[r2SCAN + SOC] K1 Nd1 O3 Pd1 (C2/m, no. 12), electrons in the conduction band (remark: The undoped crystal's own electrons and holes change the coefficient by 10 μV/K or more up to 10¹⁹ per cm³ at 900 K, and the second set's often at heavier doping and lower temperature too. Those values hang on the gap, and on giving electrons and holes the same relaxation time. r2SCAN usually makes a gap too narrow. In the DFT code and without spin-orbit coupling, HSE06 gives these bands a gap of 2.35 eV): 900 K Seebeck coefficient when doped to 1e+18 carriers per cubic centimeter = -421 μV K⁻¹, 900 K Seebeck coefficient when doped to 1e+19 carriers per cubic centimeter = -473 μV K⁻¹, 900 K Seebeck coefficient when doped to 1e+20 carriers per cubic centimeter = -314 μV K⁻¹, 900 K Seebeck coefficient when doped to 1e+21 carriers per cubic centimeter = -121 μV K⁻¹
[r2SCAN + SOC] Li1 N1 Zn1 (F-43m, no. 216), electrons in the conduction band: 900 K Seebeck coefficient when doped to 1e+18 carriers per cubic centimeter = -399 μV K⁻¹, 900 K Seebeck coefficient when doped to 1e+19 carriers per cubic centimeter = -214 μV K⁻¹, 900 K Seebeck coefficient when doped to 1e+20 carriers per cubic centimeter = -80 μV K⁻¹
[r2SCAN + SOC] Ba2 F1 In1 O3 (P4/nmm, no. 129), free holes: 900 K Seebeck coefficient when doped to 1e+18 carriers per cubic centimeter = 656 μV K⁻¹, 900 K Seebeck coefficient when doped to 1e+19 carriers per cubic centimeter = 457 μV K⁻¹, 900 K Seebeck coefficient when doped to 1e+20 carriers per cubic centimeter = 260 μV K⁻¹, 900 K Seebeck coefficient when doped to 1e+21 carriers per cubic centimeter = 87 μV K⁻¹
[HSE06 + SOC] CuAlTeSe (I212121), holes: 900 K Seebeck coefficient when doped to 1e+18 carriers per cubic centimeter = 686 μV K⁻¹, 900 K Seebeck coefficient when doped to 1e+19 carriers per cubic centimeter = 489 μV K⁻¹, 900 K Seebeck coefficient when doped to 1e+20 carriers per cubic centimeter = 300 μV K⁻¹, 900 K Seebeck coefficient when doped to 1e+21 carriers per cubic centimeter = 148 μV K⁻¹
[r2SCAN + SOC] Ba1 O6 Sb1 Ta1 (P-31c, no. 163), free holes: 900 K Seebeck coefficient when doped to 1e+18 carriers per cubic centimeter = 827 μV K⁻¹, 900 K Seebeck coefficient when doped to 1e+19 carriers per cubic centimeter = 629 μV K⁻¹, 900 K Seebeck coefficient when doped to 1e+20 carriers per cubic centimeter = 431 μV K⁻¹, 900 K Seebeck coefficient when doped to 1e+21 carriers per cubic centimeter = 239 μV K⁻¹
[r2SCAN + SOC] brannerite-type ZnV2O6, electrons in the conduction band: 900 K Seebeck coefficient when doped to 1e+18 carriers per cubic centimeter = -892 μV K⁻¹, 900 K Seebeck coefficient when doped to 1e+19 carriers per cubic centimeter = -694 μV K⁻¹, 900 K Seebeck coefficient when doped to 1e+20 carriers per cubic centimeter = -496 μV K⁻¹, 900 K Seebeck coefficient when doped to 1e+21 carriers per cubic centimeter = -297 μV K⁻¹
[HSE06 + SOC] Mg5 N4 Zn1 (Pmmn, no. 59), free holes: 900 K Seebeck coefficient when doped to 1e+18 carriers per cubic centimeter = 772 μV K⁻¹, 900 K Seebeck coefficient when doped to 1e+19 carriers per cubic centimeter = 573 μV K⁻¹, 900 K Seebeck coefficient when doped to 1e+20 carriers per cubic centimeter = 375 μV K⁻¹, 900 K Seebeck coefficient when doped to 1e+21 carriers per cubic centimeter = 178 μV K⁻¹
[HSE06 + SOC] Bi1 F6 Rb1 (R-3, no. 148), electrons in the conduction band: 900 K Seebeck coefficient when doped to 1e+18 carriers per cubic centimeter = -656 μV K⁻¹, 900 K Seebeck coefficient when doped to 1e+19 carriers per cubic centimeter = -458 μV K⁻¹, 900 K Seebeck coefficient when doped to 1e+20 carriers per cubic centimeter = -264 μV K⁻¹, 900 K Seebeck coefficient when doped to 1e+21 carriers per cubic centimeter = -94 μV K⁻¹
[r2SCAN + SOC] Mg4 N12 P6 S1 (I-43m, no. 217), electrons in the conduction band: 900 K Seebeck coefficient when doped to 1e+18 carriers per cubic centimeter = -548 μV K⁻¹, 900 K Seebeck coefficient when doped to 1e+19 carriers per cubic centimeter = -351 μV K⁻¹, 900 K Seebeck coefficient when doped to 1e+20 carriers per cubic centimeter = -169 μV K⁻¹, 900 K Seebeck coefficient when doped to 1e+21 carriers per cubic centimeter = -79 μV K⁻¹
[r2SCAN + SOC] Bi1 O3 Sc1 (R3c, no. 161), free holes: 900 K Seebeck coefficient when doped to 1e+18 carriers per cubic centimeter = 887 μV K⁻¹, 900 K Seebeck coefficient when doped to 1e+19 carriers per cubic centimeter = 688 μV K⁻¹, 900 K Seebeck coefficient when doped to 1e+20 carriers per cubic centimeter = 490 μV K⁻¹, 900 K Seebeck coefficient when doped to 1e+21 carriers per cubic centimeter = 290 μV K⁻¹
[HSE06 + SOC] Hf1 O4 Zr1 (P4/nbm, no. 125), electrons in the conduction band: 900 K Seebeck coefficient when doped to 1e+18 carriers per cubic centimeter = -615 μV K⁻¹, 900 K Seebeck coefficient when doped to 1e+19 carriers per cubic centimeter = -418 μV K⁻¹, 900 K Seebeck coefficient when doped to 1e+20 carriers per cubic centimeter = -227 μV K⁻¹, 900 K Seebeck coefficient when doped to 1e+21 carriers per cubic centimeter = -81 μV K⁻¹
[HSE06 + SOC] As1 Ba1 F1 (Cmcm, no. 63), free holes: 900 K Seebeck coefficient when doped to 1e+18 carriers per cubic centimeter = 0 μV K⁻¹, 900 K Seebeck coefficient when doped to 1e+19 carriers per cubic centimeter = 0 μV K⁻¹, 900 K Seebeck coefficient when doped to 1e+20 carriers per cubic centimeter = 0 μV K⁻¹, 900 K Seebeck coefficient when doped to 1e+21 carriers per cubic centimeter = -2 μV K⁻¹
[HSE06 + SOC] Al2 Ru1 (Fddd, no. 70), free holes: 900 K Seebeck coefficient when doped to 1e+18 carriers per cubic centimeter = 252 μV K⁻¹, 900 K Seebeck coefficient when doped to 1e+19 carriers per cubic centimeter = 257 μV K⁻¹, 900 K Seebeck coefficient when doped to 1e+20 carriers per cubic centimeter = 110 μV K⁻¹
[r2SCAN + SOC] Mg1 P2 Sn1 (I-42d, no. 122), free holes: 900 K Seebeck coefficient when doped to 1e+18 carriers per cubic centimeter = 727 μV K⁻¹, 900 K Seebeck coefficient when doped to 1e+19 carriers per cubic centimeter = 529 μV K⁻¹, 900 K Seebeck coefficient when doped to 1e+20 carriers per cubic centimeter = 334 μV K⁻¹, 900 K Seebeck coefficient when doped to 1e+21 carriers per cubic centimeter = 156 μV K⁻¹
[HSE06 + SOC] Pt3Bi2Se2 (I213), electrons: 900 K Seebeck coefficient when doped to 1e+18 carriers per cubic centimeter = -11 μV K⁻¹, 900 K Seebeck coefficient when doped to 1e+19 carriers per cubic centimeter = -11 μV K⁻¹, 900 K Seebeck coefficient when doped to 1e+20 carriers per cubic centimeter = -10 μV K⁻¹, 900 K Seebeck coefficient when doped to 1e+21 carriers per cubic centimeter = -5 μV K⁻¹
[HSE06 + SOC] BaPt (P63/mmc), electrons: 900 K Seebeck coefficient when doped to 1e+18 carriers per cubic centimeter = -21 μV K⁻¹, 900 K Seebeck coefficient when doped to 1e+19 carriers per cubic centimeter = -22 μV K⁻¹, 900 K Seebeck coefficient when doped to 1e+20 carriers per cubic centimeter = -27 μV K⁻¹, 900 K Seebeck coefficient when doped to 1e+21 carriers per cubic centimeter = -53 μV K⁻¹
[r2SCAN + SOC] SrUO4 (R-3m), electrons (remark: The electrons are so heavy that they may hop rather than move in bands, which the calculation assumes): 900 K Seebeck coefficient when doped to 1e+18 carriers per cubic centimeter = -874 μV K⁻¹, 900 K Seebeck coefficient when doped to 1e+19 carriers per cubic centimeter = -675 μV K⁻¹, 900 K Seebeck coefficient when doped to 1e+20 carriers per cubic centimeter = -476 μV K⁻¹, 900 K Seebeck coefficient when doped to 1e+21 carriers per cubic centimeter = -276 μV K⁻¹
[r2SCAN + SOC] O11 Ta2 W2 (R-3m, no. 166), electrons in the conduction band: 900 K Seebeck coefficient when doped to 1e+18 carriers per cubic centimeter = -641 μV K⁻¹, 900 K Seebeck coefficient when doped to 1e+19 carriers per cubic centimeter = -444 μV K⁻¹, 900 K Seebeck coefficient when doped to 1e+20 carriers per cubic centimeter = -256 μV K⁻¹, 900 K Seebeck coefficient when doped to 1e+21 carriers per cubic centimeter = -126 μV K⁻¹
[r2SCAN + SOC] La2 O4 Zn1 (C2/m, no. 12), electrons in the conduction band: 900 K Seebeck coefficient when doped to 1e+18 carriers per cubic centimeter = -566 μV K⁻¹, 900 K Seebeck coefficient when doped to 1e+19 carriers per cubic centimeter = -369 μV K⁻¹, 900 K Seebeck coefficient when doped to 1e+20 carriers per cubic centimeter = -182 μV K⁻¹, 900 K Seebeck coefficient when doped to 1e+21 carriers per cubic centimeter = -39 μV K⁻¹
[HSE06 + SOC] Al7 Ga1 N8 (Cm, no. 8), electrons in the conduction band: 900 K Seebeck coefficient when doped to 1e+18 carriers per cubic centimeter = -482 μV K⁻¹, 900 K Seebeck coefficient when doped to 1e+19 carriers per cubic centimeter = -287 μV K⁻¹, 900 K Seebeck coefficient when doped to 1e+20 carriers per cubic centimeter = -117 μV K⁻¹
[r2SCAN + SOC] Ga1 O3 Sc1 (P63/mmc, no. 194), free holes: 900 K Seebeck coefficient when doped to 1e+18 carriers per cubic centimeter = 812 μV K⁻¹, 900 K Seebeck coefficient when doped to 1e+19 carriers per cubic centimeter = 614 μV K⁻¹, 900 K Seebeck coefficient when doped to 1e+20 carriers per cubic centimeter = 418 μV K⁻¹, 900 K Seebeck coefficient when doped to 1e+21 carriers per cubic centimeter = 242 μV K⁻¹
[r2SCAN + SOC] S1 Se1 Si1 (P21/c, no. 14), free holes: 900 K Seebeck coefficient when doped to 1e+18 carriers per cubic centimeter = 829 μV K⁻¹, 900 K Seebeck coefficient when doped to 1e+19 carriers per cubic centimeter = 630 μV K⁻¹, 900 K Seebeck coefficient when doped to 1e+20 carriers per cubic centimeter = 432 μV K⁻¹, 900 K Seebeck coefficient when doped to 1e+21 carriers per cubic centimeter = 232 μV K⁻¹
[r2SCAN + SOC] Bi1 La3 O7 (Cmcm, no. 63), electrons in the conduction band: 900 K Seebeck coefficient when doped to 1e+18 carriers per cubic centimeter = -607 μV K⁻¹, 900 K Seebeck coefficient when doped to 1e+19 carriers per cubic centimeter = -410 μV K⁻¹, 900 K Seebeck coefficient when doped to 1e+20 carriers per cubic centimeter = -220 μV K⁻¹, 900 K Seebeck coefficient when doped to 1e+21 carriers per cubic centimeter = -71 μV K⁻¹
[r2SCAN + SOC] Ga3AsS3 (Cm), electrons: 900 K Seebeck coefficient when doped to 1e+18 carriers per cubic centimeter = -507 μV K⁻¹, 900 K Seebeck coefficient when doped to 1e+19 carriers per cubic centimeter = -318 μV K⁻¹, 900 K Seebeck coefficient when doped to 1e+20 carriers per cubic centimeter = -164 μV K⁻¹
[r2SCAN + SOC] 4H-SiC, free holes: 900 K Seebeck coefficient when doped to 1e+19 carriers per cubic centimeter = 546 μV K⁻¹, 900 K Seebeck coefficient when doped to 1e+20 carriers per cubic centimeter = 349 μV K⁻¹, 900 K Seebeck coefficient when doped to 1e+21 carriers per cubic centimeter = 160 μV K⁻¹
[r2SCAN + SOC] Al2 Mg2 Se5 (P-3m1, no. 164), free holes: 900 K Seebeck coefficient when doped to 1e+18 carriers per cubic centimeter = 670 μV K⁻¹, 900 K Seebeck coefficient when doped to 1e+19 carriers per cubic centimeter = 472 μV K⁻¹, 900 K Seebeck coefficient when doped to 1e+20 carriers per cubic centimeter = 286 μV K⁻¹, 900 K Seebeck coefficient when doped to 1e+21 carriers per cubic centimeter = 143 μV K⁻¹
[r2SCAN + SOC] S1 Se1 W1 (P-6m2, no. 187), free holes (remark: The undoped crystal's own electrons and holes change the coefficient by 10 μV/K or more up to 10¹⁸ per cm³ at 600 K and up to 10¹⁹ at 900 K, and the second set's often at heavier doping and lower temperature too. Those values hang on the gap, and on giving electrons and holes the same relaxation time. r2SCAN usually makes a gap too narrow. HSE06 gives these bands a gap of 0.98 eV): 900 K Seebeck coefficient when doped to 1e+18 carriers per cubic centimeter = 47 μV K⁻¹, 900 K Seebeck coefficient when doped to 1e+19 carriers per cubic centimeter = 394 μV K⁻¹, 900 K Seebeck coefficient when doped to 1e+20 carriers per cubic centimeter = 238 μV K⁻¹, 900 K Seebeck coefficient when doped to 1e+21 carriers per cubic centimeter = 87 μV K⁻¹
[r2SCAN + SOC] ZnPo (F-43m), electrons (remark: The undoped crystal's own electrons and holes change the coefficient by 10 μV/K or more up to 10¹⁸ per cm³ at 300 K, up to 10¹⁸ at 600 K and up to 10¹⁹ at 900 K, and the second set's often at heavier doping and lower temperature too. Those values hang on the gap, and on giving electrons and holes the same relaxation time. r2SCAN can close a real gap. HSE06 gives these bands no gap): 900 K Seebeck coefficient when doped to 1e+18 carriers per cubic centimeter = -61 μV K⁻¹, 900 K Seebeck coefficient when doped to 1e+19 carriers per cubic centimeter = -96 μV K⁻¹